At the r2SCAN+U level, BiIn2NiO6 [R3, No. 146] (temperature: 300 K) (remark: metallic, and in good metals electrons carry most of the heat; the lattice part leaves out scattering by electrons, so may be too high) shows an a-axis lattice thermal conductivity of a single 100 nm grain of 2.5 W/m-K, a κ_L ∥ b (within one 100 nm grain) of 2.5 W/m-K and a grain-interior phonon thermal conductivity parallel to c at 100 nm grain size of 2.3 W/m-K. At the r2SCAN+rVV10 level, BeTe2Zn [Pmn2_1, No. 31] (temperature: 300 K) shows an a-axis lattice thermal conductivity of a single 100 nm grain of 8.2 W/m-K, a κ_L ∥ b (within one 100 nm grain) of 6.0 W/m-K and a grain-interior phonon thermal conductivity parallel to c at 100 nm grain size of 5.9 W/m-K.